Computed values

compound  space group  case  functional  remark  calculated band gap [eV]  experiment
CsVWO₆  Cc  -  DD-r2SCANH with spin-orbit coupling  -  4.47  -
Cr₅Ir  P4/mmm  -3% biaxial strain parallel to (100), zero out-of-plane strain  GAM  doubtful  0.00  -
Cs2CrO4  Pnma  -  HSE06  -  4.66  -
Hf₂TaW₂N₅  P3m1  in the unit cell of Ti₂TaW₂N₅  HSE06  -  0.00  -
Cr₃Ga  Fm3̄m  -  LDA  -  0.00  -
CeIBrF  R3m  -  r2SCAN+rVV10  -  1.05  -
ordered ZnTe₀.₁₂₅Se₀.₈₇₅  F4̄3m  -  G0W0 with spin-orbit coupling  -  2.28  -
Sr2SiF8  C2/m  -  r2SCAN  -  7.59  -
Cs2ZrBr5I  I4mm  -  rev-vdW-DF2  -  2.13  -
Na₂In₂SiS₆  Cc  -  HSEsol  -  3.48  band gap 3.27 eV (monoclinic)
ordered YTa₀.₅Nb₀.₅Se₄  C2  -  r2SCAN-L  -  0.17  -
MnFe2Al4  R-3m  -  LDA  not the ground state  0.00  -